Computed values

| Compound | Symmetry | Theory | Remark | Total magnetic moment per formula unit [μB] |
|---|---|---|---|---|
| Ni7Se6 | P-62m | r²SCAN | - | 0.00 |
| MnPd2Pt | P4/mmm | MS-B86bl | other calculations of this phase find no net moment | 4.55 |
| ZrFe5Si3 | Pnma | r²SCAN | - | 3.28 |
| monoclinic AsSb3Te6 | Cm, No. 8 | r²SCAN+rVV10 | - | 0.00 |
| orthorhombic B2TaW | Imma, No. 74 | r²SCAN | - | 0.00 |
| orthorhombic CrNa2O4 | Cmcm, No. 63 | r²SCAN+U | - | 0.00 |
| rhombohedral CdCl6KRb3 | R-3c, No. 167 | r²SCAN+rVV10 | - | 0.00 |
| hexagonal Hf5Sc | P-62m, No. 189 | r²SCAN | - | 0.00 |
| trigonal AlF6Li3 | P-31m, No. 162 | r²SCAN+U | - | 0.00 |
| Y7In3N2 | I4/mmm | PBEsol | - | 0.00 |
| tetragonal Ba3Co2O6 | I4/mmm, No. 139 | HSE06 | other calculations of this phase find no net moment | 7.36 |
| trigonal Eu3STe2 | P-3m1, No. 164 | r²SCAN | another spin order may be lower | 21.00 |
| monoclinic CFe2La2Si2 | C2/m, No. 12 | r²SCAN | - | 0.00 |
| hexagonal CaSiZn | P-6m2, No. 187 | r²SCAN | - | 0.00 |
| monoclinic Fe4GeV | C2/m, No. 12 | r²SCAN | - | 8.2 |
| orthorhombic CoMn2Ru | Pmmm, No. 47 | r²SCAN | another spin order may be lower | 7.49 |
| Ti3Fe2Co | P-3m1 | r²SCAN | - | 1.08 |
| orthorhombic Ge2NiTb | Cmcm, No. 63 | r²SCAN | 4f moments left out | 0.00 |
| orthorhombic Ga4Ti3V | Pmma, No. 51 | r²SCAN | - | 0.00 |
| cubic CuGaPd2 | Fm-3m, No. 225 | r²SCAN | - | 0.00 |
| Zn23SiSe18S6 | Cm | r²SCAN+rVV10 | - | 0.00 |
| Bi4As3Se | Pm | r²SCAN+rVV10 | - | 0.00 |
| NaCaIBr2 | Cmcm | r²SCAN+rVV10 | - | 0.00 |
| Fe4Ni5 | I4/mmm | r²SCAN | - | 14.77 |